First-principles data

Fe-Rh-Ir compound Fe3Rh2Ir3 (#47) / r2SCAN with spin–orbit coupling / magnetocrystalline anisotropy constant 4.39 MJ/m³ / E_MCA 0.98 meV per magnetic atom / anisotropy field 31 T / magnetic hardness parameter √(K/(μ₀M_s²)) 6.51 / theoretical limit of the magnetic energy product (BH)_max 26 kJ/m³ / spin-only magnetisation 0.36 T
Ba2Pt3ZnSi4 (P-4m2) / DFT-r2SCAN / ħω_p (intraband, unscreened) 4.50 eV / lowest bare plasma energy over all polarisations 3.26 eV / lowest plasmon energy 12.51 eV / −ε′/ε″ (633 nm) 0.33 / opaque-surface solar absorptance α_sol 41 % / light transmittance τv of a 10 nm layer 34 %
ScFeB2 (Pnma) / r2SCAN with spin–orbit coupling / spin-only magnetisation 0.31 T
yttrium copper telluride (Y5CuTe4) (#87) / r2SCAN+rVV10 / PDOS(EF) of yttrium 4d orbitals per eV per atom of Y 0.46 / PDOS(EF) of copper 3d orbitals per eV per atom of Cu 0.068 / PDOS(EF) of tellurium 5s orbitals per eV per atom of Te 0.004 / PDOS(EF) of tellurium 5p orbitals per eV per atom of Te 0.055
indium gallium arsenide (InGaAs2) (#26), (010) surface, 7.2 Å film / DFT-HSE06 / average nearest-neighbor distance 2.527 Å / distance between the top and bottom atomic planes of the slab 5.274 Å / smallest interatomic separation 2.506 Å
yttrium nickel silicide (YNiSi) (#194) / PET-OMat-S (machine-learned potential) / arithmetic mean of the Voigt and Reuss shear moduli 37.26 GPa / Hill Young's modulus EH 99.41 GPa / elastic constant C11 172.3 GPa / elastic constant C12 100.1 GPa / elastic constant C13 78.85 GPa / elastic constant C33 98.24 GPa
Mn-Ru-Pt-Al compound MnRuPtAl (#216), 99Ru Mössbauer parameters / DFT-r2SCAN / ηQ(Ru) 0.00
C10H14B2Cl4MnN2O4 (#2) / r2SCAN+rVV10 / mean on-site interatomic force constant (IFC) for Cl 55 N/m
Sr2P6O17 (#4) / DFT-r2SCAN / bulk elastic modulus 31 GPa
ZrO2 (P42/nmc), S on O's site / DFT-HSE06 (remark: further charges may be stable) / transition level (2+/0) above Ev 2.62 eV / transition level (2+/0) below Ec 3.09 eV
BaAu2GeS4(010) surface (#20), outermost layer Ba, subsurface 2 S, from the bulk band edges / DFT-r2SCAN / VBM depth below vacuum 4.18 eV
chalcopyrite CuAlTe2 / B3LYP / high-frequency dielectric constant ε∞ 7.56 / lowest optical phonon frequency at Γ 61 1/cm / highest zone-centre phonon wavenumber with the longitudinal-optical (LO) correction 324 1/cm
HgGaO2 (P-1) / QSGW with the vertex / QP energy gap at the vertex-corrected QSGW level 0.67 eV / lowest direct QP bandgap (QSGW incl. vertex correction) 1.76 eV
Ba-Ag-Al compound Ba2Ag5Al5 (#38) / DFT-r2SCAN / n(Ba 5p) per atom summed over filled states 6.0 / occupied Ba 5p band centre relative to EF -13.96 eV / n(Ag 4d) per atom summed over filled states 9.8 / occupied Ag 4d band centre relative to EF -5.41 eV / n(Al 3p) per atom summed over filled states 2.7 / occupied Al 3p band centre relative to EF -3.01 eV
Y3Ag3TeS8 (#166) / DFT-r2SCAN (remark: without LO-TO splitting) / highest phonon wavenumber at q = 0 (without LO–TO splitting) 291 1/cm
niobium nickel boride (NbNiB) (#63), (110) surface, outermost layer Nb, subsurface Ni / DFT-r2SCAN / Δz of surface Nb (positive away from the slab center) -0.16 Å
potassium cadmium tin phosphide (K2Cd3SnP4) (#8), (010) surface, 4.3 Å film / optB88-vdW (remark: doubtful: it includes the strain energy of another functional's geometry) / surface energy γ 0.54 J m-2
AgCu2Sn4 (R-3m) / DFT-PBEsol (remark: doubtful) / electronic DOS in a window of about ±0.2 eV centered on the Fermi energy 0.414 states/eV per atom
MnGeOS (Pbca) / DFT-r2SCAN / main component Vzz of the EFG tensor at Mn 4.03 ×10²¹ V/m² / ηQ(Mn) 0.90 / modulus of the manganese nuclear quadrupole coupling e²Qq/h 32.2 MHz / highest Mn NQR frequency 8.65 MHz / main component Vzz of the EFG tensor at Ge -13.8 ×10²¹ V/m² / ηQ(Ge) 0.34
Sr3Au8Sn3 (Pnnm) / DFT-r2SCAN (remark: metallic, and in good metals electrons carry most of the heat) / B/G 3.18 / longitudinal wave velocity 3.04 km/s / speed of sound (transverse waves) 1.43 km/s / Debye velocity 1.61 km/s / θD 168 K / minimum lattice contribution to the thermal conductivity 0.40 W/(m·K)
Co-Zn compound Co3Zn2 (#166) / DFT-r2SCAN / main component Vzz of the EFG tensor at Zn -3.89 ×10²¹ V/m² / ηQ(Zn) 0.00 / modulus of the zinc nuclear quadrupole coupling e²Qq/h 11.5 MHz / highest Zn NQR frequency 3.44 MHz
Ti-Cr-Mn compound Ti2Cr3Mn (#166) / DFT-r2SCAN / plasma energy 3.26 eV / root mean square (RMS) electron velocity on the Fermi surface 3.64 ×10⁵ m/s / ρ0λ product 17.9 ×10⁻¹⁶ Ω m² / minimum plasma energy ħω_p 1.78 eV / maximum Drude plasma frequency 3.79 eV / product of resistivity and electron mean free path along the most favourable axis 13.3 ×10⁻¹⁶ Ω m²
Ag3Zn12Ga (P4/mmm) / DFT-r2SCAN / plasma energy 8.54 eV / root mean square (RMS) electron velocity on the Fermi surface 12.1 ×10⁵ m/s / ρ0λ product 8.76 ×10⁻¹⁶ Ω m² / minimum plasma energy ħω_p 7.88 eV / maximum Drude plasma frequency 8.85 eV / product of resistivity and electron mean free path along the most favourable axis 8.04 ×10⁻¹⁶ Ω m²
barium silver gold antimonide (Ba2AgAuSb2) (#7) / DFT-r2SCAN / average volume per atom 31.7 Å3/atom